When AuAg in P6̄m2 is calculated with PET-OMAD-S (machine-learned potential), the unit cell volume is 33.52 Å³ and the number of formula units Z is 1.
When Hf2O in P-3m1 is calculated with PBEsol, the unit cell volume (Z = 1) is 45.12 Å³.
We ran r2SCAN on Ir₅Zn₂GeB₂ in P4/mbm and found that its conventional cell volume is 253.8 Å³ and its number of atoms in the cell is 20.
When Au₂MgZn in P4/mmm is calculated with PBEsol, the cell volume V is 64.99 Å³ and the number of formula units Z is 1.